According to r2SCAN meta-GGA, KHgSbSe3 (space group P213, no. 198) has a total magnetic moment per formula unit of 0.00 μB. According to DFT (PBEsol), perovskite GdTiO3 (remark: doubtful) has a total magnetic moment per formula unit of 6.02 μB. At the DFT (PBEsol) level, Mn4GaAl (space group P4/mmm, no. 123) shows a total magnetic moment per formula unit of 0.00 μB. At the DFT (PBEsol) level, alpha-WB (space group I41/amd, no. 141) shows a total magnetic moment per formula unit of 0.00 μB. At the r2SCAN meta-GGA level, Lu4Hf2Ta4SiC8 (space group P2/m, no. 10) shows a total magnetic moment per formula unit of 0.00 μB. According to r2SCAN meta-GGA, FeO2 (space group C2/m, no. 12) (remark: the magnetic order is undecided) has a total magnetic moment per formula unit of 0.00 μB. According to r2SCAN meta-GGA, IrCuAl2 (space group Cmme, no. 67) has a total magnetic moment per formula unit of 0.00 μB. At the DFT (PBE) level, MnRuP (space group Pnma, no. 62) (remark: other calculations of this phase find no net moment) shows a total magnetic moment per formula unit of 3.28 μB. At the r2SCAN+rVV10 level, Cr4Sb2P3 (space group Pmn21, no. 31) shows a total magnetic moment per formula unit of 3.04 μB. At the r2SCAN meta-GGA level, ScVO4 (space group P21212, no. 18) shows a total magnetic moment per formula unit of 0.00 μB. At the DFT (PBEsol) level, Li4UO5 (space group I4/m) shows a total magnetic moment per formula unit of 0.00 μB. According to rVV10, Cu2MnGeS4 (space group I-42m, no. 121) (remark: other calculations of this phase find no net moment) has a total magnetic moment per formula unit of 4.93 μB.